Calculations on Np2LaNa3Se6 (space group #12) with r²SCAN+rVV10 yield a V/N of 27.1 Å3/atom.
With r²SCAN, we obtain for OsNa4N3 (space group #9) a convex hull distance ΔE_hull of 12 meV/atom, a cohesive energy of 3.57 eV per atom, a mass density of 4.19 g/cm³ and an energy of formation including the spin-orbit interaction of -0.219 eV per atom.